Computed values

When TaMo3S4Se4 in P3m1 is calculated with r2SCAN+D3(BJ), the density of states within about 0.4 eV of the Fermi energy is 0.190 states/eV per atom, the Hill shear modulus is 35.44 GPa, the Hill Young's modulus E$_{H}$ is 87.57 GPa, the elastic stiffness constant C$_{11}$ is 199.6 GPa, the elastic stiffness constant C$_{12}$ is 58.37 GPa and the elastic stiffness constant C$_{13}$ is 9.52 GPa.